Calculated properties

DFT-r2SCAN gives RbMg(CO3)F in P-62m a phonon free energy at 50 K of 84 meV/atom, a phonon free energy at 100 K of 81 meV/atom, a phonon free energy at 200 K of 69 meV/atom, a phonon free energy at 298 K of 49 meV/atom, a phonon free energy at 600 K of -46 meV/atom and a phonon free energy at 1000 K of -224 meV/atom.
DFT-r2SCAN predicts that AgLaPt in P4/nmm, #129 has a ρ$_{calc}$ of 10.75 g cm⁻³, an average nearest-neighbor distance of 2.961 Å, a lattice constant a of 4.150 Å, a lattice constant c of 7.924 Å and an average Ag-site bond length (8 nearest neighbors) of 2.954 Å.
DFT-r2SCAN gives a neutral C vacancy (next to 6 Ti) in HfTi$_2$C$_2$N in P3m1, #156 (54-atom host supercell) a density of electronic states g(E) within roughly 0.4 eV on either side of the Fermi level of 0.235 states/eV per atom.
DFT-r2SCAN predicts that InGeO$_3$ in P$\bar{3}$1m, #162 has a bulk elastic modulus of 116 GPa.